Computed values

crystal  space group  theory  result
KW2O6  Fd-3m  r²SCAN  cell volume V (Z = 8) 1089 Å³
Pt₂Al  Pnma, No. 62  r²SCAN  cell volume V 175.1 Å³; number of atoms in the cell 12; volume per atom 14.59 Å³
Sn₂As₂Te₅  Cm, No. 8  DFT-LDA  cell volume V 528.4 Å³; number of formula units Z 2
HfTiAl  P6₃/mmc, No. 194  GGA-PBEsol  cell volume V 107.0 Å³; number of formula units Z 2; volume per atom 17.83 Å³